Within r2SCAN+rVV10, Co₄Hf₃Ge₂Si₂ [Immm, No. 71] is found to have an average DOS within approximately ±0.4 eV of the Fermi level of 0.586 states/eV per atom.

Within r2SCAN meta-GGA, Rh₂NbYSb₂ [Pmn2₁, No. 31] (remark: signs depend on the cell's orientation) is found to have a nonlinear optical coefficient d33 of -49.9 pm/V, a nonlinear optical coefficient d31 of 27.0 pm/V and a nonlinear optical coefficient d32 of -8.88 pm/V.

Within r2SCAN meta-GGA, TaPt8 [I4/mmm] is found to have a lattice constant a of 8.404 Å, a c of 3.929 Å, a crystal density of 20.85 g/cc, an avg. NN distance r_NN of 2.748 Å, a shortest Pt nearest-neighbour distance of 2.725 Å and a longest Pt bond length in the first coordination shell of 2.868 Å.

Within diffusion Monte Carlo on cohesion (with LDA's fixed nodes), MgB₃N₃Se [P3̄, No. 147] is found to have a DMC cohesive energy of 5.96 eV atom⁻¹.

Within r2SCAN meta-GGA, antiperovskite AlDy₃C (remark: metallic, and in good metals electrons carry most of the heat) is found to have a ratio of bulk to shear moduli (K/G) of 1.22, a compressional wave velocity of 4.82 km/s, a sound velocity v_T (shear mode) of 3.01 km/s, a v_m of 3.32 km/s, a T_D of 347 K and a minimum lattice thermal conductivity of 0.74 W m⁻¹ K⁻¹.

Within r2SCAN+rVV10, C₁₁H₁₃FO₄ [C2, No. 5] is found to have a distance to the convex hull of 228 meV atom⁻¹, an energy of cohesion of 4.78 eV atom⁻¹ and a crystal density of 1.55 g/cc.

Ni₇SbP₂ [I4/mmm, No. 139] was studied in r2SCAN meta-GGA, where its DOS at E_F with SOC equals 0.62 per eV per atom.

LaZr2Ir2 [I4/mmm] was studied in HSE06 hybrid DFT, where its calculated VBM–CBM gap equals 0.00 eV.

ZrCaO₃(0001) [R3̄, No. 148] was studied in r2SCAN meta-GGA, where its surface energy equals 0.99 J/m^2.

non-crystalline La-Hf-Ta-O (cation ratio La:Hf:Ta = 61:34:5) was studied in r2SCAN+rVV10 (remark: a learned potential made the glass), where its harmonic phonon specific heat at 500 K equals 0.344 J g⁻¹ K⁻¹ and its harmonic phonon specific heat at 600 K equals 0.352 J g⁻¹ K⁻¹.

Within HSE06+D3, Au₂SiTe₃ [Cmc2₁, No. 36] is found to have a wavenumber of the lowest-lying optical phonon at the Brillouin zone centre (negative if imaginary) of 25.26 1/cm.

Within r2SCAN meta-GGA, In₂Ag₁₅La₂ [R3̄m, No. 166] is found to have an average volume per atom of 20.3 Å^3/atom.